{"compound": "Nb4GaSiC2", "space_group": "#187", "method": "r2SCAN meta-GGA", "Nb 4d contribution to N(E_F) in states per eV per Nb atom": 0.49, "Ga 4s contribution to N(E_F) in states per eV per Ga atom": 0.007, "Ga 4p contribution to N(E_F) in states per eV per Ga atom": 0.10, "Si 3p contribution to N(E_F) in states per eV per Si atom": 0.27, "C 2p contribution to N(E_F) in states per eV per C atom": 0.061}
{"compound": "Ti4C2ON", "space_group": "P2/m", "method": "r2SCAN meta-GGA", "Ti 3d contribution to N(E_F) in states per eV per Ti atom": 0.62, "C 2p contribution to N(E_F) in states per eV per C atom": 0.076, "O 2p contribution to N(E_F) in states per eV per O atom": 0.095, "N 2p contribution to N(E_F) in states per eV per N atom": 0.10}
{"compound": "Sr2ZnGa", "space_group": "#225", "method": "r2SCAN meta-GGA", "Sr 4d contribution to N(E_F) in states per eV per Sr atom": 0.59, "Zn 3d contribution to N(E_F) in states per eV per Zn atom": 0.009, "Ga 4s contribution to N(E_F) in states per eV per Ga atom": 0.028, "Ga 4p contribution to N(E_F) in states per eV per Ga atom": 1.48}
{"compound": "YPdZn", "space_group": "#189", "method": "r2SCAN meta-GGA", "Y 4d contribution to N(E_F) in states per eV per Y atom": 1.20, "Pd 4d contribution to N(E_F) in states per eV per Pd atom": 0.16, "Zn 3d contribution to N(E_F) in states per eV per Zn atom": 0.008}
{"compound": "Ba2MgZn5", "space_group": "P1", "method": "r2SCAN meta-GGA", "Ba 5d contribution to N(E_F) in states per eV per Ba atom": 0.86, "Zn 3d contribution to N(E_F) in states per eV per Zn atom": 0.006}
{"compound": "Y5Zn2", "space_group": "#15", "method": "r2SCAN meta-GGA", "Y 4d contribution to N(E_F) in states per eV per Y atom": 0.76, "Zn 3d contribution to N(E_F) in states per eV per Zn atom": 0.016}
{"compound": "Ba5Pd6", "space_group": "#65", "method": "r2SCAN meta-GGA", "Ba 5d contribution to N(E_F) in states per eV per Ba atom": 0.15, "Pd 4d contribution to N(E_F) in states per eV per Pd atom": 0.069}
{"compound": "Ca4Pt3Au", "space_group": "#123", "method": "r2SCAN meta-GGA", "Ca 3d contribution to N(E_F) in states per eV per Ca atom": 0.15, "Pt 5d contribution to N(E_F) in states per eV per Pt atom": 0.086, "Au 5d contribution to N(E_F) in states per eV per Au atom": 0.024}
{"compound": "Y2Pt6Si", "space_group": "#12", "method": "r2SCAN meta-GGA", "Y 4d contribution to N(E_F) in states per eV per Y atom": 0.28, "Pt 5d contribution to N(E_F) in states per eV per Pt atom": 0.22, "Si 3p contribution to N(E_F) in states per eV per Si atom": 0.26}